Within r2SCAN, In3BN3P (P3m1) (+2% biaxial strain in the (11-20) plane, other dimensions held) is found to have a strain energy per atom of 12.17 meV per atom and a direction-averaged in-plane stress σ_ip (positive for tension) of 6.311 GPa.
Within r2SCAN, LuScO2 (R-3m) is found to have a mean atomic volume of 15.9 Å^3/atom.